Computed values

Compound  Symmetry  Theory  n at 589 nm along the indicatrix axis 27° from the crystallographic c axis  Refractive index n<sub>b</sub> at 589 nm  Refractive index at 589 nm for light polarized at 10° to a
Ag<sub>2</sub>InCl<sub>5</sub>  #8  r2SCAN+rVV10 shifted to the HSE06 gap  1.84  1.93  1.95